Computed values

r2SCAN gives Pt₇Pd₂Ca₂Sr [#166] a R(450 nm) of 57 %, a R(550 nm) of 65 %, a R(633 nm) of 65 % and a R(650 nm) of 64 %. r2SCAN predicts that GaPdSrGe₂ [#119] has a R(450 nm) of 53 %, a R(550 nm) of 55 %, a R(633 nm) of 53 % and a R(650 nm) of 53 %. r2SCAN predicts that LaY3Pd4 [Pm] has a R(450 nm) of 43 %, a R(550 nm) of 50 %, a R(633 nm) of 53 % and a R(650 nm) of 53 %. r2SCAN predicts that Sr2Zn4InGe3 [P-4m2] has a R(450 nm) of 54 %, a R(550 nm) of 47 %, a R(633 nm) of 49 % and a R(650 nm) of 49 %. r2SCAN predicts that Eu2Si [Pnma] has a R(450 nm) of 45 %, a R(550 nm) of 46 %, a R(633 nm) of 44 % and a R(650 nm) of 43 %. r2SCAN predicts that AlTiSb [#139] has a R(450 nm) of 45 %, a R(550 nm) of 45 %, a R(633 nm) of 46 % and a R(650 nm) of 47 %. r2SCAN predicts that Sc3HfZn2 [P4/mmm] has a R(450 nm) of 45 %, a R(550 nm) of 47 %, a R(633 nm) of 49 % and a R(650 nm) of 49 %. r2SCAN predicts that In₂AuPd₂ [#36] has a R(450 nm) of 53 %, a R(550 nm) of 53 %, a R(633 nm) of 64 % and a R(650 nm) of 65 %. r²SCAN+rVV10 gives Cu₂Fr₃Br₇ [#139] a R(450 nm) of 6 %, a R(550 nm) of 1 %, a R(633 nm) of 9 % and a R(650 nm) of 12 %. r2SCAN predicts that PbRu₂Ce₂ [#65] has a R(450 nm) of 56 %, a R(550 nm) of 58 %, a R(633 nm) of 60 % and a R(650 nm) of 60 %. r2SCAN predicts that Pd₄MgLa₂As₃ [#115] has a R(450 nm) of 44 %, a R(550 nm) of 42 %, a R(633 nm) of 46 % and a R(650 nm) of 47 %. r2SCAN gives Ca2Pd5Pt5 [Pmmm] a R(450 nm) of 62 %, a R(550 nm) of 64 %, a R(633 nm) of 66 % and a R(650 nm) of 66 %. r2SCAN predicts that ScFe3Ge2 [P6/mmm] has a R(450 nm) of 49 %, a R(550 nm) of 50 %, a R(633 nm) of 55 % and a R(650 nm) of 54 %. r2SCAN predicts that Sn₂Sc₆As [#189] has a R(450 nm) of 41 %, a R(550 nm) of 45 %, a R(633 nm) of 47 % and a R(650 nm) of 47 %. r2SCAN predicts that Pt₂NiSe₄ [#227] has a R(450 nm) of 27 %, a R(550 nm) of 58 %, a R(633 nm) of 62 % and a R(650 nm) of 61 %. r2SCAN gives Ti₄N₃S [#194] a R(450 nm) of 50 %, a R(550 nm) of 72 %, a R(633 nm) of 76 % and a R(650 nm) of 76 %.